Calculated properties

Within r2SCAN+rVV10, glassy TiO2–Ta2O5–ZrO2 (47.9 mol% TiO2, 22.7 mol% Ta2O5, 29.4 mol% ZrO2) (remark: a learned potential made the glass) is found to have a harmonic phonon specific heat at 500 K of 0.489 J/(g K) and a harmonic phonon specific heat at 600 K of 0.507 J/(g K).